- NaCuTe2Se4 (I-42m): r2SCAN+rVV10 cell volume V 419.0 Å³, number of atoms in the cell 16
- monoclinic Ca3Zn2P4 (C2/m): GGA-PBEsol volume of the conventional unit cell (18 atoms) 353.6 Å³, volume per atom 19.65 Å³